Computed values

[r2SCAN] Ni2ScZn10 [Cmcm, orthorhombic]: plasma frequency = 4.09 eV, rms Fermi velocity = 4.75 ×10⁵ m/s, resistivity times mean free path = 15.2 ×10⁻¹⁶ Ω m², lowest plasma frequency = 3.76 eV, highest plasma frequency = 4.33 eV, resistivity times mean free path along best axis = 14.6 ×10⁻¹⁶ Ω m²
[r2SCAN] BiRh2Sn [P21/c, monoclinic]: plasma frequency = 2.97 eV, rms Fermi velocity = 5.44 ×10⁵ m/s, resistivity times mean free path = 32.9 ×10⁻¹⁶ Ω m², lowest plasma frequency = 2.15 eV, highest plasma frequency = 3.91 eV, resistivity times mean free path along best axis = 19.7 ×10⁻¹⁶ Ω m²
[r2SCAN] Ir5TiY4 [P4/mmm, tetragonal]: plasma frequency = 3.63 eV, rms Fermi velocity = 5.04 ×10⁵ m/s, resistivity times mean free path = 21.6 ×10⁻¹⁶ Ω m², lowest plasma frequency = 3.02 eV, highest plasma frequency = 3.90 eV, resistivity times mean free path along best axis = 20.9 ×10⁻¹⁶ Ω m²
[r2SCAN] ScCoAl3 [Pnma]: plasma frequency = 3.13 eV, rms Fermi velocity = 3.85 ×10⁵ m/s, resistivity times mean free path = 20.7 ×10⁻¹⁶ Ω m², lowest plasma frequency = 2.16 eV, highest plasma frequency = 4.29 eV, resistivity times mean free path along best axis = 11.6 ×10⁻¹⁶ Ω m²
[r2SCAN+U+rVV10] I8Mn3Na [R-3m, rhombohedral]: plasma frequency = 0.96 eV, rms Fermi velocity = 1.28 ×10⁵ m/s, resistivity times mean free path = 76.7 ×10⁻¹⁶ Ω m², lowest plasma frequency = 0.94 eV, highest plasma frequency = 0.98 eV, resistivity times mean free path along best axis = 72.2 ×10⁻¹⁶ Ω m²
[r2SCAN] AlAu3Ba2 [Pmm2, orthorhombic]: plasma frequency = 3.85 eV, rms Fermi velocity = 5.33 ×10⁵ m/s, resistivity times mean free path = 19.2 ×10⁻¹⁶ Ω m², lowest plasma frequency = 3.23 eV, highest plasma frequency = 4.40 eV, resistivity times mean free path along best axis = 15.5 ×10⁻¹⁶ Ω m²
[r2SCAN] Au4Sc [I4/m, tetragonal]: plasma frequency = 4.70 eV, rms Fermi velocity = 7.19 ×10⁵ m/s, resistivity times mean free path = 16.9 ×10⁻¹⁶ Ω m², lowest plasma frequency = 4.59 eV, highest plasma frequency = 4.75 eV, resistivity times mean free path along best axis = 16.9 ×10⁻¹⁶ Ω m²
[r2SCAN] Ag10In3 [P63/m, hexagonal]: plasma frequency = 6.45 eV, rms Fermi velocity = 10.2 ×10⁵ m/s, resistivity times mean free path = 12.7 ×10⁻¹⁶ Ω m², lowest plasma frequency = 5.78 eV, highest plasma frequency = 7.63 eV, resistivity times mean free path along best axis = 9.30 ×10⁻¹⁶ Ω m²
[r2SCAN] K3P2Pd3 [R-3m, rhombohedral]: plasma frequency = 1.93 eV, rms Fermi velocity = 2.73 ×10⁵ m/s, resistivity times mean free path = 38.1 ×10⁻¹⁶ Ω m², lowest plasma frequency = 1.88 eV, highest plasma frequency = 1.95 eV, resistivity times mean free path along best axis = 35.0 ×10⁻¹⁶ Ω m²
[r2SCAN] Cu2LaSi2 [I4/mmm, tetragonal]: plasma frequency = 4.98 eV, rms Fermi velocity = 7.56 ×10⁵ m/s, resistivity times mean free path = 15.4 ×10⁻¹⁶ Ω m², lowest plasma frequency = 4.94 eV, highest plasma frequency = 5.04 eV, resistivity times mean free path along best axis = 13.8 ×10⁻¹⁶ Ω m²
[r2SCAN] LaYPS [R3m]: plasma frequency = 4.58 eV, rms Fermi velocity = 7.57 ×10⁵ m/s, resistivity times mean free path = 18.3 ×10⁻¹⁶ Ω m², lowest plasma frequency = 4.54 eV, highest plasma frequency = 4.65 eV, resistivity times mean free path along best axis = 17.4 ×10⁻¹⁶ Ω m²
[r2SCAN] La6N2Sn3 [I4/mmm, tetragonal]: plasma frequency = 0.89 eV, rms Fermi velocity = 2.66 ×10⁵ m/s, resistivity times mean free path = 177 ×10⁻¹⁶ Ω m², lowest plasma frequency = 0.60 eV, highest plasma frequency = 1.00 eV, resistivity times mean free path along best axis = 145 ×10⁻¹⁶ Ω m²
[r2SCAN] As4Nb3Ni4 [Pm, monoclinic]: plasma frequency = 1.92 eV, rms Fermi velocity = 1.85 ×10⁵ m/s, resistivity times mean free path = 26.6 ×10⁻¹⁶ Ω m², lowest plasma frequency = 1.88 eV, highest plasma frequency = 1.98 eV, resistivity times mean free path along best axis = 23.9 ×10⁻¹⁶ Ω m²
[r2SCAN] Ca8Pt2Sn [C2/m, monoclinic]: plasma frequency = 2.38 eV, rms Fermi velocity = 3.80 ×10⁵ m/s, resistivity times mean free path = 34.6 ×10⁻¹⁶ Ω m², lowest plasma frequency = 1.74 eV, highest plasma frequency = 2.87 eV, resistivity times mean free path along best axis = 24.0 ×10⁻¹⁶ Ω m²
[r2SCAN] CeNiSnH [Pnma]: plasma frequency = 1.80 eV, rms Fermi velocity = 2.02 ×10⁵ m/s, resistivity times mean free path = 34.4 ×10⁻¹⁶ Ω m², lowest plasma frequency = 1.55 eV, highest plasma frequency = 2.09 eV, resistivity times mean free path along best axis = 27.6 ×10⁻¹⁶ Ω m²
[r2SCAN] PdRh6Ti5 [Immm, orthorhombic]: plasma frequency = 2.67 eV, rms Fermi velocity = 2.41 ×10⁵ m/s, resistivity times mean free path = 18.8 ×10⁻¹⁶ Ω m², lowest plasma frequency = 2.36 eV, highest plasma frequency = 3.11 eV, resistivity times mean free path along best axis = 12.9 ×10⁻¹⁶ Ω m²
[r2SCAN] Nb2V2W3 [C2/m, monoclinic]: plasma frequency = 5.59 eV, rms Fermi velocity = 5.02 ×10⁵ m/s, resistivity times mean free path = 9.00 ×10⁻¹⁶ Ω m², lowest plasma frequency = 4.92 eV, highest plasma frequency = 6.25 eV, resistivity times mean free path along best axis = 7.48 ×10⁻¹⁶ Ω m²
[r2SCAN+rVV10] Ba12NP6 [R-3, rhombohedral]: plasma frequency = 1.02 eV, rms Fermi velocity = 1.94 ×10⁵ m/s, resistivity times mean free path = 99.9 ×10⁻¹⁶ Ω m², lowest plasma frequency = 0.98 eV, highest plasma frequency = 1.09 eV, resistivity times mean free path along best axis = 83.8 ×10⁻¹⁶ Ω m²
[r2SCAN] Ge3PdSc2 [Cm, monoclinic]: plasma frequency = 3.48 eV, rms Fermi velocity = 3.92 ×10⁵ m/s, resistivity times mean free path = 17.1 ×10⁻¹⁶ Ω m², lowest plasma frequency = 3.21 eV, highest plasma frequency = 3.75 eV, resistivity times mean free path along best axis = 15.6 ×10⁻¹⁶ Ω m²
[r2SCAN] CuHfNiSi2 [I-4m2, tetragonal]: plasma frequency = 4.36 eV, rms Fermi velocity = 6.33 ×10⁵ m/s, resistivity times mean free path = 16.8 ×10⁻¹⁶ Ω m², lowest plasma frequency = 4.23 eV, highest plasma frequency = 4.42 eV, resistivity times mean free path along best axis = 16.6 ×10⁻¹⁶ Ω m²
[r2SCAN] PtAgAu [C2/m]: plasma frequency = 5.66 eV, rms Fermi velocity = 7.45 ×10⁵ m/s, resistivity times mean free path = 12.4 ×10⁻¹⁶ Ω m², lowest plasma frequency = 5.10 eV, highest plasma frequency = 6.34 eV, resistivity times mean free path along best axis = 11.0 ×10⁻¹⁶ Ω m²
[r2SCAN] HfPSi [P4/nmm, tetragonal]: plasma frequency = 5.44 eV, rms Fermi velocity = 8.25 ×10⁵ m/s, resistivity times mean free path = 14.5 ×10⁻¹⁶ Ω m², lowest plasma frequency = 2.59 eV, highest plasma frequency = 6.41 eV, resistivity times mean free path along best axis = 10.7 ×10⁻¹⁶ Ω m²
[r2SCAN] Ni2SnGe [P-6m2]: plasma frequency = 6.90 eV, rms Fermi velocity = 7.73 ×10⁵ m/s, resistivity times mean free path = 8.39 ×10⁻¹⁶ Ω m², lowest plasma frequency = 4.86 eV, highest plasma frequency = 7.72 eV, resistivity times mean free path along best axis = 6.77 ×10⁻¹⁶ Ω m²
[r2SCAN] Au2Li5Tl [I4/mmm, tetragonal]: plasma frequency = 6.23 eV, rms Fermi velocity = 8.97 ×10⁵ m/s, resistivity times mean free path = 12.0 ×10⁻¹⁶ Ω m², lowest plasma frequency = 5.53 eV, highest plasma frequency = 6.55 eV, resistivity times mean free path along best axis = 11.2 ×10⁻¹⁶ Ω m²